PBEsol predicts that HfTaAl2 in Cmmm, no. 65 has a lowest optical phonon at the zone centre (negative if imaginary) of 71.93 cm⁻¹, a mean linear thermal expansion coefficient at 300 K of 7.849 10⁻⁶/K, a mean Grüneisen parameter at 300 K of 1.472, a heat capacity at constant pressure at 300 K of 94.20 J/(mol K) and an entropy at 298.15 K of 124.48 J/(mol K).

r2SCAN gives Sc2AlN3 in P-3m1, no. 164 a lowest optical phonon at the zone centre (negative if imaginary) of 186.3 cm⁻¹, a mean linear thermal expansion coefficient at 300 K of 7.667 10⁻⁶/K, a thermal expansion coefficient across the c axis at 300 K of 7.588 10⁻⁶/K, a thermal expansion coefficient along the c axis at 300 K of 7.824 10⁻⁶/K, a mean Grüneisen parameter at 300 K of 1.813 and a heat capacity at constant pressure at 300 K of 109.98 J/(mol K).